With DFT-PBEsol, we obtain for Ca2Mn3NiAs4 [P-4m2] (remark: another spin order may be lower) a total moment μ_tot of 9.60 μB per formula unit.
Calculations on Li2GaAlTe2Se2 [Pc] with HSE06+D3 yield a total magnetic moment per formula unit of 0.00 μB.
With DFT-HSE06, we obtain for La2Hf2O7 pyrochlore a total magnetic moment per formula unit of 0.00 μB.
Calculations on CrS [Cccm] with r2SCAN+rVV10 yield a total magnetic moment per formula unit of 0.00 μB.